| compound | space group | method | result |
|---|---|---|---|
| CoGa₅Ti | P4/mmm | r2SCAN | resistivity at 300 K with current parallel to a 16 μΩ-cm; electrical resistivity along the c axis at 300 K 29 μΩ-cm |
| C₂NiY | Amm2 | r2SCAN | resistivity at 300 K with current parallel to a 34 μΩ-cm; resistivity ρb at T = 300 K 86 μΩ-cm; electrical resistivity along the c axis at 300 K 140 μΩ-cm |
| CuGeTa₄ | I422 | PBEsol with spin–orbit coupling | resistivity at 300 K with current parallel to a 56 μΩ-cm; electrical resistivity along the c axis at 300 K 28 μΩ-cm |